DFT results

monoclinic PNH3F5 (P21/c, No. 14)
functional: r²SCAN+rVV10
volume per atom: 8.8 Å3/atom

hexagonal Nb3Ir2In3 (P-62m, No. 189)
functional: r2SCAN
volume per atom: 18.3 Å3/atom

orthorhombic Hf3O3N2 (Cmcm, No. 63), point defect Al_Hf, 4c position, (x, y, z) = (0, 0.19, 0.25)
functional: r²SCAN with HSE06 band edges
remark: further charges may be stable
charge-state transition level (-/0) referenced to the VBM: 0.66 eV
charge-state transition level (-/0) under the CBM: 3.91 eV

Ag3PtCl2F6 (C2/m)
functional: r2SCAN
silver 4d density of states at the Fermi energy per eV per silver atom: 0.90
platinum 5d density of states at the Fermi energy per eV per platinum atom: 0.35
chlorine 3p density of states at the Fermi energy per eV per chlorine atom: 0.81
fluorine 2p density of states at the Fermi energy per eV per fluorine atom: 0.14

K10Zn4Ge4S17 (F222), temperature: 300
functional: Boltzmann equation in PET-MAD, on a structure that the potential relaxed and DFT didn't
wave-like tunneling fraction of κL at 300 K from the Boltzmann transport equation with a machine learning potential: 77.40 %
relative contribution of four-phonon processes to the scattering of heat-carrying modes at 300 K, from the Boltzmann transport equation with a machine-learned potential: 9.2 %
phonon mean-free-path at a normalised accumulated thermal conductivity of 0.5 at 300 K (Peierls–Boltzmann equation, ML interatomic potential): 6.9 nm
κ_lat (a axis, 300 K, MLIP-BTE): 0.35 W m⁻¹ K⁻¹
lattice thermal conductivity κb at 300 K from BTE calculations with an ML potential: 0.33 W m⁻¹ K⁻¹
phonon thermal conductivity along the c axis at 300 K from the BTE with an ML potential: 0.36 W m⁻¹ K⁻¹

tetragonal ScNiRh4Ga2 (P4/mmm, No. 123)
functional: r2SCAN
logarithmic derivative of the magnetic moment with respect to volume: 0.86
bulk modulus B: 199 GPa

monoclinic Pd3Sn4 (C2/m, No. 12)
functional: r2SCAN
elastic shear modulus: 36.1 GPa
elastic modulus (E): 97.0 GPa
transverse contraction ratio: 0.34
density ρ: 9.15 g/cm3
bulk modulus B: 104 GPa
universal anisotropy factor AU: 0.35

zinc blende SiGe, F_i–C_Si complex, ordered arrangement of the alloy atoms
functional: r2SCAN
remark: C_Si–F_i(+1) can rearrange into a lower defect; C_Si–F_i(-1) can rearrange into a lower defect
charge-state transition level (-/+) referenced to the VBM: 0.39 eV

tetragonal YCuOSe (P4/nmm, No. 129), point defect O_Se
functional: r²SCAN with HSE06 band edges
remark: further charges may be stable
zero-phonon line for hole capture in charge state -2: 1.42 eV
Franck-Condon shift dFC for capture of a hole by a center of charge -2: 0.49 eV
⟨ħω⟩ (h⁺ capture, initial q = -2): 22 meV
HR factor S, lower limit (h⁺ capture, charge state -2): 22.4
classical nonradiative hole-trapping barrier (defect charge -2 before capture): 0.45 eV
Eem (radiative h⁺ capture, initial charge -2): 0.93 eV

cubic Ti3Ir2ZnO (Fd-3m, No. 227)
functional: r2SCAN
volume per atom: 13.4 Å3/atom

orthorhombic La2CePt3Sn3 (Amm2, No. 38)
functional: r2SCAN
lanthanum 5d density of states at the Fermi energy per eV per lanthanum atom: 0.31
lanthanum 4f density of states at the Fermi energy per eV per lanthanum atom: 0.032
cerium 5d density of states at the Fermi energy per eV per cerium atom: 0.31
cerium 4f density of states at the Fermi energy per eV per cerium atom: 0.20
platinum 5d density of states at the Fermi energy per eV per platinum atom: 0.11
tin 5s density of states at the Fermi energy per eV per tin atom: 0.032

orthorhombic LaCoAl (Pnma, No. 62)
functional: r2SCAN
E_form: -0.23 eV atom⁻¹

orthorhombic Cs2MnSe3 (Cmcm, No. 63)
functional: r²SCAN+rVV10
per-atom electron population of the occupied Cs(5p) states: 6.0
occupied Cs 5p band center relative to the Fermi level: -8.54 eV
per-atom electron population of the occupied Mn(3d) states: 5.4
occupied Mn 3d band center relative to the Fermi level: -3.01 eV
per-atom electron population of the occupied Se(4p) states: 4.9
occupied Se 4p band center relative to the Fermi level: -2.07 eV

hexagonal barium hexagallate (BaGa12O19) (P63mc, No. 186)
functional: r2SCAN
vibrational free energy at 50 K: 70 meV/atom
vibrational free energy at 100 K: 69 meV/atom
vibrational free energy at 200 K: 61 meV/atom
vibrational free energy at 298 K: 47 meV/atom
vibrational free energy at 600 K: -34 meV/atom
vibrational free energy at 1000 K: -195 meV/atom

rhombohedral Na9RhSi6O18 (R3, No. 146)
functional: r²SCAN+rVV10
volume per atom: 11.4 Å3/atom

AgCoPtO4 (Imma)
functional: r²SCAN+U shifted to the HSE06 gap
n∞: 2.68
high-frequency relative permittivity: 7.16
n(589 nm): 2.94
birefringence in the long-wavelength limit: 0.194
double refraction for 589 nm light: 0.241
direct absorption onset at α = 1 μm⁻¹: 2.58 eV

monoclinic KUOS2 (P21/m, No. 11)
functional: r²SCAN+rVV10
Bader volume averaged over K sites: 21.1 Å^3
Bader volume averaged over U sites: 18.4 Å^3
Bader volume averaged over O sites: 18.5 Å^3
Bader volume averaged over S sites: 33.0 Å^3

rhombohedral MgHg6Te7 (R3m, No. 160)
functional: r2SCAN
volume per atom: 35.3 Å3/atom

tetragonal HfV2Ga4 (I4/mmm, No. 139)
functional: r2SCAN
density of states at the Fermi level: 0.17 per eV per atom

hexagonal cobalt monoboride (CoB) (P63/mmc, No. 194), lattice fixed to that of PtB
functional: HSE06
frequency of the lowest Γ-point optical mode (negative values denote imaginary frequencies): -627.4 1/cm

hexagonal NaCaLuH6 (P-6, No. 174)
functional: PET-OMat-S (machine-learned potential)
frequency of the lowest Γ-point optical mode (negative values denote imaginary frequencies): 41.33 1/cm

orthorhombic Ag6InO8(NO3) (Fmm2, No. 42)
functional: r2SCAN
logarithmic derivative of the magnetic moment with respect to volume: -0.07

monoclinic NaV2Br8 (C2/m, No. 12)
functional: r²SCAN+U+rVV10
local magnetic moment on V: 1.48 μ_B

orthorhombic CaRhIn4 (Cmcm, No. 63)
functional: r2SCAN
Drude plasma frequency: 4.65 eV
Fermi velocity vF (rms): 6.81 ×10⁵ m/s
ρ·λ: 16.3 ×10⁻¹⁶ Ω m²
lowest plasma frequency ωp: 4.01 eV
Drude plasma energy (maximum over directions): 5.65 eV
ρλ product along the best axis: 11.1 ×10⁻¹⁶ Ω m²